Formula & Space group & Case & Method & Result \\
\hline
MgGa₂Se₄ & Cmcm & - & rVV10 & electronic density of states near the Fermi level (within about 0.4 eV) 0.340 states/eV per atom \\
covellite CuS & P6₃/mmc & - & HSE06 hybrid DFT & electronic density of states near the Fermi level (within about 0.4 eV) 0.242 states/eV per atom \\
Sb₂AsTeSe & C2/m & - & HSE06+D3(BJ) & electronic density of states near the Fermi level (within about 0.4 eV) 0.090 states/eV per atom \\
TaMo₁₅ & Pm3̄m & +1.5% biaxial strain in (001), no Poisson relaxation & HSE06 hybrid DFT & electronic density of states near the Fermi level (within about 0.4 eV) 0.452 states/eV per atom; avg. in-plane stress (+ = tension) 9.438 GPa \\